{"compound": "beryllium silicate", "space_group": "Pmn2_1", "method": "AFQMC on cohesion (against r²SCAN)", "AFQMC correction to E_coh [eV per atom]": -0.04}